monoclinic Pt6Si5 (space group #11) by DFT (r2SCAN) → modulus of rigidity 78 GPa, E 206 GPa
tetragonal BaMgSn (space group #129) by DFT (r2SCAN) → modulus of rigidity 22.4 GPa, E 54.8 GPa, Poisson's ratio σ 0.22, mass density 4.67 g/cc, bulk modulus −V(∂P/∂V) 32.9 GPa, universal anisotropy index A^U 0.36
ilmenite-type lithium metaarsenate by DFT (r2SCAN) → modulus of rigidity 53 GPa, E 137 GPa
Y6CrGe2S14 (space group P1) by DFT (r2SCAN) → modulus of rigidity 29.1 GPa, E 75.8 GPa, Poisson's ratio σ 0.30, mass density 4.03 g/cc, bulk modulus −V(∂P/∂V) 61.4 GPa, universal anisotropy index A^U 2.3
cubic Sr3Ni4Zn4 (space group #217) by DFT (r2SCAN) → modulus of rigidity 30.5 GPa, E 79.6 GPa, Poisson's ratio σ 0.30, mass density 5.92 g/cc, bulk modulus −V(∂P/∂V) 67.9 GPa, universal anisotropy index A^U 0.00
cubic Sr6Ga2N (space group #225) by DFT (r2SCAN) → modulus of rigidity 17.4 GPa, E 42.6 GPa, Poisson's ratio σ 0.23, mass density 3.83 g/cc, bulk modulus −V(∂P/∂V) 25.8 GPa, universal anisotropy index A^U 0.62
trigonal Sr3Al2WO9 (space group #164) by DFT (r2SCAN) → modulus of rigidity 109 GPa, E 270 GPa, Poisson's ratio σ 0.24, mass density 6.28 g/cc, bulk modulus −V(∂P/∂V) 176 GPa, universal anisotropy index A^U 0.58
rhombohedral Hg3In2Se6 (space group #146) by r2SCAN+rVV10 → modulus of rigidity 13 GPa, E 34 GPa